Simulation summary

formula	symmetry	functional	superconducting transition temperature for μ* = 0.10 without 4f moments [K]	superconducting transition temperature for μ* = 0.16 without 4f moments [K]
DyMg₃	Fm3̄m	DFT-r2SCAN	0.00	0.00